Compound	Space group	System	Method	Remark	Result
W3NiB3	Cmcm	(131) surface, no spin	DFT (r2SCAN)	-	surface energy γ 3.3 J/m2
ordered W0.75Mo0.25N	#8	-	mBEEF	-	average DOS within approximately ±0.4 eV of the Fermi level 0.530 states/eV per atom
Pt6CuGa2	#136	-	DFT (r2SCAN)	-	N(EF) 0.61 per eV per atom
amorphous ZrO2	-	interstitial Br, mean over sites, Fermi level at the valence band's top, against solid Br2	DFT (r2SCAN)	the same calculation in HSE06 failed its lab check; a learned potential made the glass	formation energy of the defect with charge +1 0.77 eV; formation energy of the defect with charge 0 2.44 eV; formation energy of the defect with charge -1 3.14 eV